{"compound": "CuSb3Zr5", "space_group": "P6_3/mcm, No. 193", "method": "r2SCAN meta-GGA", "cell volume V (Z = 2) [Å³]": 373.9}
{"compound": "Cs2AuGaI6", "space_group": "P4/mmm", "method": "MACE-MPA-0 (machine-learned potential)", "unit cell volume (10 atoms) [Å³]": 415.6, "volume per atom [Å³]": 41.56}